Simulation summary

Br8Cu2Pd (space group C2/m, monoclinic); r2SCAN+rVV10; E_hull 104 meV per atom; crystal binding energy relative to isolated atoms 2.49 eV atom⁻¹; total DOS at the Fermi energy 0.37 per eV per atom; bare linear specific-heat coefficient γb 9.6 mJ/(mol K²); calculated density 4.59 g/cc
IrNb4Rh3 (space group Pmmm, orthorhombic); DFT (r2SCAN); E_hull 45 meV per atom; crystal binding energy relative to isolated atoms 6.64 eV atom⁻¹; total DOS at the Fermi energy 0.79 per eV per atom; bare linear specific-heat coefficient γb 14.88 mJ/(mol K²); calculated density 11.55 g/cc; energy of formation including the spin-orbit interaction -0.488 eV atom⁻¹
La4AuSn8 (space group Pmm2); DFT (r2SCAN); E_hull 24 meV per atom; crystal binding energy relative to isolated atoms 4.19 eV atom⁻¹; total DOS at the Fermi energy 0.34 per eV per atom; bare linear specific-heat coefficient γb 10.5 mJ/(mol K²); calculated density 7.48 g/cc; energy of formation including the spin-orbit interaction -0.715 eV atom⁻¹
GaRu3Y3 (space group Cmcm, orthorhombic); DFT (r2SCAN); E_hull 15 meV per atom; crystal binding energy relative to isolated atoms 5.32 eV atom⁻¹; total DOS at the Fermi energy 0.61 per eV per atom; bare linear specific-heat coefficient γb 10.08 mJ/(mol K²); calculated density 7.35 g/cc
Ba3Ta4MoO15 (space group P4/mbm); r2SCAN+U; E_hull 17 meV per atom; total DOS at the Fermi energy 0.02 per eV per atom; bare linear specific-heat coefficient γb 1.4 mJ/(mol K²); calculated density 7.69 g/cc; energy of formation including the spin-orbit interaction -3.213 eV atom⁻¹
As2NiSr3 (space group Pnma, orthorhombic); r2SCAN+rVV10; E_hull 120 meV per atom; crystal binding energy relative to isolated atoms 3.82 eV atom⁻¹; total DOS at the Fermi energy 0.08 per eV per atom; bare linear specific-heat coefficient γb 1.08 mJ/(mol K²); calculated density 4.95 g/cc
Mo4RhTa5 (space group P4/mmm, tetragonal); DFT (r2SCAN); E_hull 31 meV per atom; crystal binding energy relative to isolated atoms 7.04 eV atom⁻¹; total DOS at the Fermi energy 0.53 per eV per atom; bare linear specific-heat coefficient γb 12.5 mJ/(mol K²); calculated density 13.99 g/cc; energy of formation including the spin-orbit interaction -0.278 eV atom⁻¹
La2Pt (space group Cmc21); DFT (r2SCAN); E_hull 37 meV per atom; crystal binding energy relative to isolated atoms 5.39 eV atom⁻¹; total DOS at the Fermi energy 1.11 per eV per atom; bare linear specific-heat coefficient γb 7.83 mJ/(mol K²); calculated density 8.68 g/cc; energy of formation including the spin-orbit interaction -0.862 eV atom⁻¹
AlFe2Mn (space group P4mm, tetragonal); DFT (r2SCAN); E_hull 51 meV per atom; crystal binding energy relative to isolated atoms 4.17 eV atom⁻¹; total DOS at the Fermi energy 0.67 per eV per atom; bare linear specific-heat coefficient γb 6.32 mJ/(mol K²); calculated density 6.30 g/cc
AlIr2Mn (space group P4/mmm, tetragonal); DFT (r2SCAN); E_hull 26 meV per atom; crystal binding energy relative to isolated atoms 6.01 eV atom⁻¹; total DOS at the Fermi energy 0.41 per eV per atom; bare linear specific-heat coefficient γb 3.92 mJ/(mol K²); calculated density 14.1 g/cc; energy of formation including the spin-orbit interaction -0.719 eV atom⁻¹
FeNi3Pd (space group P-1, triclinic); DFT (r2SCAN); E_hull 73 meV per atom; crystal binding energy relative to isolated atoms 4.59 eV atom⁻¹; total DOS at the Fermi energy 0.67 per eV per atom; bare linear specific-heat coefficient γb 7.90 mJ/(mol K²); calculated density 9.53 g/cc
Al2GaGe2IrSc3 (space group Amm2, orthorhombic); DFT (r2SCAN); E_hull 0.0 meV per atom; crystal binding energy relative to isolated atoms 5.04 eV atom⁻¹; total DOS at the Fermi energy 0.27 per eV per atom; bare linear specific-heat coefficient γb 5.67 mJ/(mol K²); calculated density 6.33 g/cc; energy of formation including the spin-orbit interaction -0.924 eV atom⁻¹
Ir2Zr (space group I4_1/amd, tetragonal); DFT (r2SCAN); E_hull 0.0 meV per atom; crystal binding energy relative to isolated atoms 7.51 eV atom⁻¹; total DOS at the Fermi energy 0.52 per eV per atom; bare linear specific-heat coefficient γb 3.69 mJ/(mol K²); calculated density 16.26 g/cc; energy of formation including the spin-orbit interaction -0.848 eV atom⁻¹
H2Li2Pt (space group Immm, orthorhombic); DFT (r2SCAN); E_hull 0.0 meV per atom; crystal binding energy relative to isolated atoms 3.25 eV atom⁻¹; total DOS at the Fermi energy 0.07 per eV per atom; bare linear specific-heat coefficient γb 0.80 mJ/(mol K²); calculated density 7.12 g/cc; energy of formation including the spin-orbit interaction -0.536 eV atom⁻¹
InPtTm (space group P-62m, hexagonal); DFT (r2SCAN) (remark: 4f levels left out); E_hull 0.0 meV per atom; total DOS at the Fermi energy 0.73 per eV per atom; bare linear specific-heat coefficient γb 5.13 mJ/(mol K²); calculated density 12.65 g/cc; energy of formation including the spin-orbit interaction -1.131 eV atom⁻¹
Mg5Zr3 (space group P4/mmm, tetragonal); DFT (r2SCAN); E_hull 19 meV per atom; crystal binding energy relative to isolated atoms 3.20 eV atom⁻¹; total DOS at the Fermi energy 0.48 per eV per atom; bare linear specific-heat coefficient γb 9.12 mJ/(mol K²); calculated density 3.62 g/cc
Co2Sn3Y3 (space group Cmcm, orthorhombic); DFT (r2SCAN); E_hull 81 meV per atom; crystal binding energy relative to isolated atoms 4.51 eV atom⁻¹; total DOS at the Fermi energy 0.50 per eV per atom; bare linear specific-heat coefficient γb 9.52 mJ/(mol K²); calculated density 6.85 g/cc; energy of formation including the spin-orbit interaction -0.560 eV atom⁻¹
Mo4Si3V (space group I4/mcm, tetragonal); DFT (r2SCAN); E_hull 0.0 meV per atom; crystal binding energy relative to isolated atoms 5.63 eV atom⁻¹; total DOS at the Fermi energy 0.54 per eV per atom; bare linear specific-heat coefficient γb 10.08 mJ/(mol K²); calculated density 7.76 g/cc
La4Bi2AsS (space group Imma); r2SCAN+rVV10; E_hull 48 meV per atom; crystal binding energy relative to isolated atoms 5.21 eV atom⁻¹; total DOS at the Fermi energy 0.36 per eV per atom; bare linear specific-heat coefficient γb 6.80 mJ/(mol K²); calculated density 7.09 g/cc; energy of formation including the spin-orbit interaction -1.689 eV atom⁻¹
In2SbTi8 (space group C2/m, monoclinic); DFT (r2SCAN); E_hull 33 meV per atom; crystal binding energy relative to isolated atoms 4.34 eV atom⁻¹; total DOS at the Fermi energy 0.50 per eV per atom; bare linear specific-heat coefficient γb 13.0 mJ/(mol K²); calculated density 6.06 g/cc; energy of formation including the spin-orbit interaction -0.263 eV atom⁻¹
Ba2ScSe6Ta (space group R-3m, rhombohedral); r2SCAN+rVV10; E_hull 64 meV per atom; crystal binding energy relative to isolated atoms 5.05 eV atom⁻¹; total DOS at the Fermi energy 0.018 per eV per atom; bare linear specific-heat coefficient γb 0.4 mJ/(mol K²); calculated density 5.90 g/cc; energy of formation including the spin-orbit interaction -1.731 eV atom⁻¹
Mo2Ni3P (space group P6_3/mmc, hexagonal); DFT (r2SCAN); E_hull 0.0 meV per atom; crystal binding energy relative to isolated atoms 5.09 eV atom⁻¹; total DOS at the Fermi energy 0.49 per eV per atom; bare linear specific-heat coefficient γb 6.90 mJ/(mol K²); calculated density 9.34 g/cc [measured: density 9.15 g/cm³ (MgZn2 type, X-ray density, X-ray diffraction)]
Cu2GaPd4Y (space group R-3m, rhombohedral); DFT (r2SCAN); E_hull 101 meV per atom; crystal binding energy relative to isolated atoms 4.42 eV atom⁻¹; total DOS at the Fermi energy 0.45 per eV per atom; bare linear specific-heat coefficient γb 8.48 mJ/(mol K²); calculated density 9.58 g/cc
Pt5Ta4Zn (space group P4/mmm, tetragonal); DFT (r2SCAN); E_hull 0.0 meV per atom; crystal binding energy relative to isolated atoms 6.86 eV atom⁻¹; total DOS at the Fermi energy 0.37 per eV per atom; bare linear specific-heat coefficient γb 8.7 mJ/(mol K²); calculated density 18.61 g/cc; energy of formation including the spin-orbit interaction -0.685 eV atom⁻¹
CrGa2Pd9 (space group P4/mmm, tetragonal); DFT (r2SCAN); E_hull 35 meV per atom; crystal binding energy relative to isolated atoms 4.20 eV atom⁻¹; total DOS at the Fermi energy 0.79 per eV per atom; bare linear specific-heat coefficient γb 22.4 mJ/(mol K²); calculated density 10.84 g/cc
MnPdPtZn (space group I-4m2); DFT (r2SCAN); E_hull 30 meV per atom; crystal binding energy relative to isolated atoms 4.27 eV atom⁻¹; total DOS at the Fermi energy 0.16 per eV per atom; bare linear specific-heat coefficient γb 1.48 mJ/(mol K²); calculated density 12.18 g/cc; energy of formation including the spin-orbit interaction -0.632 eV atom⁻¹
BiIn5Mg6 (space group Cmmm, orthorhombic); DFT (r2SCAN); E_hull 53 meV per atom; crystal binding energy relative to isolated atoms 2.16 eV atom⁻¹; total DOS at the Fermi energy 0.38 per eV per atom; bare linear specific-heat coefficient γb 10.8 mJ/(mol K²); calculated density 5.48 g/cc; energy of formation including the spin-orbit interaction -0.114 eV atom⁻¹
GePd7 (space group Fm-3m, cubic); DFT (r2SCAN); E_hull 48 meV per atom; crystal binding energy relative to isolated atoms 4.26 eV atom⁻¹; total DOS at the Fermi energy 1.21 per eV per atom; bare linear specific-heat coefficient γb 22.88 mJ/(mol K²); calculated density 11.44 g/cc
Pt5Sc (space group P-62m, hexagonal); DFT (r2SCAN); E_hull 95 meV per atom; crystal binding energy relative to isolated atoms 6.07 eV atom⁻¹; total DOS at the Fermi energy 0.89 per eV per atom; bare linear specific-heat coefficient γb 12.54 mJ/(mol K²); calculated density 17.87 g/cc; energy of formation including the spin-orbit interaction -0.639 eV atom⁻¹
Chevrel-phase Mo6Se8Sn; DFT (r2SCAN); E_hull 28 meV per atom; crystal binding energy relative to isolated atoms 4.39 eV atom⁻¹; total DOS at the Fermi energy 0.45 per eV per atom; bare linear specific-heat coefficient γb 15.9 mJ/(mol K²); calculated density 6.89 g/cc; energy of formation including the spin-orbit interaction -0.568 eV atom⁻¹
Ag2Si3Y2 (space group Cmcm, orthorhombic); DFT (r2SCAN); E_hull 0.0 meV per atom; crystal binding energy relative to isolated atoms 4.57 eV atom⁻¹; total DOS at the Fermi energy 0.24 per eV per atom; bare linear specific-heat coefficient γb 4.06 mJ/(mol K²); calculated density 5.91 g/cc
Ca2N2Si (space group Cmce, orthorhombic); DFT (r2SCAN); E_hull 64 meV per atom; crystal binding energy relative to isolated atoms 4.87 eV atom⁻¹; total DOS at the Fermi energy 0.04 per eV per atom; bare linear specific-heat coefficient γb 0.50 mJ/(mol K²); calculated density 2.99 g/cc